DFT results

Crystal, Symmetry, Theory, Result
Cu2TiSe3 (copper titanium selenide), C2/m, r2SCAN, energy above hull 0.0 meV/atom; cohesive energy 4.11 eV/atom; density 5.83 g/cm³
Mg2Pt9Ga intermetallic, P4/mmm, r2SCAN, nearest neighbours (Pt–Ga) 2.76 Å; nearest neighbours (Pt–Pt) 2.76 Å; nearest neighbours (Mg–Pt) 2.77 Å